RPBE against the same mixture relaxed again predicts that HfMnZn2 (P6_3mc) (compare: mixture) has an energy above the competing-phase mixture (RPBE) of 17 meV atom⁻¹.